First-principles data

formula	space group	case	theory	result
MgCdHg3Se5	R3m, rhombohedral	-	r2SCAN meta-GGA	cell volume per atom 29 A^3/atom
VRuCoSi3	Pmm2, orthorhombic	-	r2SCAN meta-GGA	formation energy from the elements -0.4 eV atom⁻¹
CsLiPaTe3	P2_1/m, monoclinic	-	r2SCAN+rVV10	formation energy from the elements -1.2 eV atom⁻¹
Ca4RhGa	C2/c	-	r2SCAN meta-GGA	average Bader charge of Ca 1.20 e; average Bader charge of Rh -2.16 e; average Bader charge of Ga -2.65 e
SrCo(SeO4)2	R-3, rhombohedral	-	r2SCAN+U	Curie point 1.2 K; T_MFA 2.1 K; paramagnetic Curie–Weiss temperature 2.1 K; bandwidth of spin-wave excitations 0.54 meV; magnon stiffness 0.87 meV Å²; A_exch 0.01 pJ/m
CrB-type NiB	-	-	vdW-DF3-opt2	DOS near E_F (about ±0.4 eV) 0.312 states/eV per atom
α-MnS	Fm-3m, cubic	with r2SCAN cell and atomic positions	G0W0@r2SCAN	computed E_g (direct) 3.18 eV
KTe2F9	P-1, triclinic	-	r2SCAN+rVV10	computed E_g (direct) 5.21 eV; computed band gap with SOC 5.10 eV
Ti5W4	P-3m1	on the lattice of V5W4	DFT (PBEsol)	basal-plane resistivity due to electron-phonon scattering at 300 K 59.24 uOhm cm; phonon-limited resistivity along the c axis at 300 K 40.16 uOhm cm; electron-phonon coupling strength λ 1.259; electron MFP at 300 K 1.704 nm
CuAu8Ge2	C2/m, monoclinic	-	r2SCAN meta-GGA	volume-normalised absorption cross-section of a small spherical particle in water over 400–700 nm 16 μm²/μm³; volume-normalised absorption cross-section of a small spherical particle in water over 700–1350 nm 3.4 μm²/μm³
BaMg3In9	C2/m, monoclinic	-	r2SCAN meta-GGA	L* (CIELAB colour) 91; CIELAB a* 0.00; CIE 1976 b* coordinate -1; C* (CIELAB color) 2
ZrCu7Al5	Imm2, orthorhombic	-	r2SCAN meta-GGA	average Bader volume of Zr 15.3 Å3; average Bader volume of Cu 15.3 Å3; average Bader volume of Al 10.8 Å3